Calculated properties

formula	symmetry	functional	worst-axis resistivity scaling figure of merit ρ_0 × λ [×10⁻¹⁶ Ω m²]
intermetallic Sc₄PdPtCu₂	R-3m	DFT (r2SCAN)	10.2
Sm-type yttrium	R-3m	DFT (r2SCAN)	77.9